First-principles data

Q: What does r2SCAN give for Ra(OH)Br (Pnma, No. 62)?
A: The average Bader volume of Ra is 30.7 Å^3, the average Bader volume of O is 18.7 Å^3, the average Bader volume of H is 3.4 Å^3 and the average Bader volume of Br is 41.5 Å^3.

Q: What does r2SCAN give for Ca2Pd2Hg (Immm, No. 71)?
A: The average Bader volume of Ca is 14.5 Å^3, the average Bader volume of Pd is 27.3 Å^3 and the average Bader volume of Hg is 29.0 Å^3.